formula, space group, functional, remark, result
calcium gold nitride Ca2AuN, Cmcm, r2SCAN+SOC, "The undoped crystal's own electrons and holes change the coefficient by 10 μV/K or more up to 10²⁰ per cm³ at 300 K, up to 10²⁰ at 600 K and up to 10²¹ at 900 K, and the second set's often at heavier doping and lower temperature too. Those values, of which some even have their sign reversed, hang on the overlap, and on giving electrons and holes the same relaxation time. r2SCAN can close a real gap. HSE06 gives these bands no gap", thermoelectric power of the undoped crystal at 300 K 23 μV/K; thermoelectric power of the undoped crystal at 600 K 2 μV/K; thermoelectric power of the undoped crystal at 900 K -16 μV/K
CoGeS, P2_1/c, r2SCAN+SOC, "The undoped crystal's own electrons and holes change the coefficient by 10 μV/K or more up to 10¹⁸ per cm³ at 300 K, up to 10²⁰ at 600 K and up to 10²⁰ at 900 K, and the second set's often at heavier doping and lower temperature too. Those values hang on the gap, and on giving electrons and holes the same relaxation time. r2SCAN usually makes a gap too narrow. HSE06 gives these bands a gap of 0.39 eV", thermoelectric power of the undoped crystal at 300 K 244 μV/K; thermoelectric power of the undoped crystal at 600 K 148 μV/K; thermoelectric power of the undoped crystal at 900 K 99 μV/K
holmium aluminum carbide Ho3AlC, Pm-3m, r2SCAN+SOC, "The undoped crystal's own electrons and holes change the coefficient by 10 μV/K or more up to 10²⁰ per cm³ at 300 K, up to 10²¹ at 600 K and up to 10²¹ at 900 K, and the second set's often at heavier doping and lower temperature too. Those values, of which some even have their sign reversed, hang on the overlap, and on giving electrons and holes the same relaxation time. r2SCAN can close a real gap. In the DFT code and without spin-orbit coupling, HSE06 gives these bands no gap", thermoelectric power of the undoped crystal at 300 K -32 μV/K; thermoelectric power of the undoped crystal at 600 K -27 μV/K; thermoelectric power of the undoped crystal at 900 K -24 μV/K
CdZn3Se4, Amm2, r2SCAN+SOC, -, thermoelectric power of the undoped crystal at 900 K -576 μV/K
Ba2Ag2ZnO2Se2, Cmce, r2SCAN+SOC, -, thermoelectric power of the undoped crystal at 900 K -514 μV/K
calcium zinc phosphide Ca2ZnP2, Cmc2_1, r2SCAN+SOC, -, thermoelectric power of the undoped crystal at 600 K -308 μV/K; thermoelectric power of the undoped crystal at 900 K -230 μV/K
K2Au2P2Se6, C2/m, HSE06+SOC, -, thermoelectric power of the undoped crystal at 900 K -536 μV/K
Hf3Ni4Sb4, I-42m, r2SCAN+SOC, "The undoped crystal's own electrons and holes change the coefficient by 10 μV/K or more up to 10¹⁸ per cm³ at 600 K and up to 10¹⁹ at 900 K, and the second set's often at heavier doping and lower temperature too. Those values, of which some even have their sign reversed, hang on the gap, and on giving electrons and holes the same relaxation time. HSE06 gives these bands a gap of 0.84 eV", intrinsic Seebeck coefficient along the a axis at 600 K 113 μV/K; intrinsic Seebeck coefficient along the a axis at 900 K -14 μV/K; undoped c-axis Seebeck coefficient at 600 K -357 μV/K; undoped c-axis Seebeck coefficient at 900 K -267 μV/K
CuAl2AsSe2, I-4m2, HSE06+SOC, -, thermoelectric power of the undoped crystal at 900 K -539 μV/K
Zn2TeSe, R3m, HSE06+SOC, -, intrinsic Seebeck coefficient along the a axis at 600 K -267 μV/K; intrinsic Seebeck coefficient along the a axis at 900 K -209 μV/K; undoped c-axis Seebeck coefficient at 600 K -1022 μV/K; undoped c-axis Seebeck coefficient at 900 K -717 μV/K
Cu2CdGeTe2S2, C2, HSE06+SOC, -, "thermopower S (undoped, best-conducting direction, 600 K) -344 μV/K; thermopower S (undoped, best-conducting direction, 900 K) -297 μV/K; thermopower S at 600 K (undoped, direction of second-highest electrical conductivity) -476 μV/K; thermopower S at 900 K (undoped, direction of second-highest electrical conductivity) -265 μV/K; Seebeck coefficient S of the undoped material at 600 K along the principal axis of lowest conductivity -620 μV/K; Seebeck coefficient S of the undoped material at 900 K along the principal axis of lowest conductivity -384 μV/K"
barium gold telluride BaAu2Te2, I4_1/amd, HSE06+SOC, -, intrinsic Seebeck coefficient along the a axis at 900 K -71 μV/K; undoped c-axis Seebeck coefficient at 900 K -767 μV/K